[r²SCAN] monoclinic P3 Se2 Te1 Y6 (space group C2/m, monoclinic): mean Bader basin volume (Y) = 15.7 Å³, mean Bader basin volume (P) = 31.1 Å³, mean Bader basin volume (Te) = 38.0 Å³, mean Bader basin volume (Se) = 33.1 Å³
[HSE] La2O2Se (space group P63/mmc): theoretical band gap = 3.20 eV
[r²SCAN] monoclinic ordered BeSiAs0.5P1.5 (space group C2, monoclinic), temp. 300 K: cubic forces at classical thermal displacements percent of harmonic = 14, four phonon percent of heat carrying phonons scattering = 5, tunnelling percent of conductivity = 0.00
[r²SCAN] monoclinic As1 B3 O6 (space group C2/c, monoclinic): electron mass (along c) = 1.6 m_e, electron mass (normal to the bc plane) = 1.7 m_e, electron mass (along b) = 2.6 m_e
[r²SCAN+U] trigonal Cd1 Cl6 K1 Np1 (space group P-31c, trigonal): sizes of spin moments (with spin-orbit coupling, Np) = 3.58 μB, net spin moment (with spin-orbit coupling) = 3.88 μB per formula unit
[r²SCAN] tetragonal Al1 Ge4 Sr2 Zn3 (space group P-4m2, tetragonal): shear modulus = 35.7 GPa, Young's modulus = 90.3 GPa, Poisson ratio = 0.27, density = 5.56 g/cm³, hydrostatic bulk modulus = 64.2 GPa, universal anisotropy index = 1.1
[r²SCAN+rVV10] Pb5Bi3 (space group Cmmm): plasma frequency along a = 6.80 eV, plasma frequency along b = 6.57 eV, plasma frequency along c = 7.18 eV, highest plasma frequency of any direction = 7.18 eV
[r²SCAN+rVV10] trigonal Hf1 S2 Sn1 Te2 (space group P-3m1, trigonal), (0001) plane strained biaxially by -1%: density of states within about 0.2 eV of the Fermi level = 0.182 states/eV per atom
[r²SCAN] NaCdInF6 (space group P42nm): electron density of states mass = 0.52 m_e, effective density of conduction states at 300 K = 9.5e+18 per cm³, distance to the next conduction band = 1.37 eV, hole mass = 3.2 m_e, hole density of states mass = 15 m_e, effective density of valence states at 300 K = 1.4e+21 per cm³
[r²SCAN+rVV10] rhombohedral Mo2 Nb1 Se2 Te4 (space group R3m, rhombohedral): states at Fermi level with spin-orbit coupling = 0.26 per eV per atom
[r²SCAN] orthorhombic B1 Co4 Ge1 (space group Pnma, orthorhombic): largest spin moment within a sphere = 1.46 μB, mean spin splitting in the top 1 eV of filled states = 0.015 eV, mean spin splitting in the bottom 1 eV of empty states = 0.022 eV, largest spin polarisation of a current = 14 %, best other order less best altermagnet = 2.4 meV per magnetic atom
[r²SCAN shifted to the HSE06 gap] monoclinic Cu2 Hg1 S1 Se3 Si1 (space group Cm, monoclinic): refractive index at long wavelengths = 2.97, electronic permittivity = 8.79, refractive index at 589 nm = 3.21, birefringence at long wavelengths = 0.123, birefringence at 589 nm = 0.186, onset of direct absorption at 1 per μm = 1.11 eV
[r²SCAN+U+rVV10] orthorhombic C3H7CoNO7 (space group P2_12_12_1, orthorhombic): quadrupole coupling size (Co) = 105 MHz, highest NQR line (Co) = 22.5 MHz
[r²SCAN] orthorhombic ordered Ba0.5Ca0.5Cu (space group Amm2, orthorhombic): nearest neighbours (Cu–Cu) = 2.46 Å, nearest neighbours (Ca–Cu) = 2.93 Å, nearest neighbours (Ba–Cu) = 3.33 Å
[HSE] O as an interstitial at the interface of C54-TiSi2(010) on Si(001), 1.35×10¹⁴ per cm² (remark: the contact is strongly strained; an idealized interface; the same calculation in r2SCAN failed its lab check): energy relative to the main interface site (as an interstitial, in the interior of Si) = 0.61 eV, energy relative to the main interface site (as an interstitial, in the interface) = -0.04 eV, energy relative to the main interface site (as an interstitial, in the interior of C54-TiSi2) = 1.95 eV
[r²SCAN] cubic Mg3 Sb1 (space group Pm-3m, cubic): interband ε2 (0.5 eV) = 19, interband ε2 (0.75 eV) = 22, interband ε2 (1 eV) = 51, interband ε2 (1.25 eV) = 37, interband ε2 (1.5 eV) = 32, interband ε2 (2 eV) = 10
[HSE] cubic Co2 Sc1 Sn1 (space group Fm-3m, cubic) (remark: doubtful): lowest optical phonon at the zone centre (negative if imaginary) = 152.8 cm⁻¹
[r²SCAN] Ag2Pd2O7 (space group Imma) (remark: the magnetic order is undecided): net magnetic moment = 0.12 μB/atom
[r²SCAN+rVV10] ZrSi2(021)/ThS2(001) interface: shortest distance across = 2.20 Å, interface dipole = 1.03 eV
[PBEsol+D3(BJ)] monoclinic Al1 B1 Ga2 N3 P1 (space group Pm, monoclinic): hole mass (harmonic mean over directions) = 0.425 m_e
[r²SCAN] monoclinic Al2 O7 Si2 (space group C2/c, monoclinic), temp. 600 K: lattice thermal conductivity within one 100 nm grain (a) = 6.2 W/(m K), lattice thermal conductivity within one 100 nm grain (b) = 6.4 W/(m K), lattice thermal conductivity within one 100 nm grain (c) = 7.0 W/(m K)
[r²SCAN+rVV10] tetragonal La1 Sr4 Te5 (space group I4/mmm, tetragonal): daylight through a 10 nm film = 89 %, width of hyperbolic range = 0.28 eV, mean interband ε2 from 800 to 2500 nm = 3.6
[r²SCAN+rVV10 with HSE06 band edges] monoclinic Mg3 Se1 Te2 (space group Cc, monoclinic), Se_Te, 4a site (0.39, 0.25, 0.64), most favorable growth conditions for the defect: formation energy with Fermi level at valence band top (charge +1) = -0.04 eV, formation energy with Fermi level at valence band top (charge 0) = 0.08 eV
[r²SCAN] La5ZnSn2 (space group I4/mcm): net spin moment (with spin-orbit coupling) = 1.04 μB per formula unit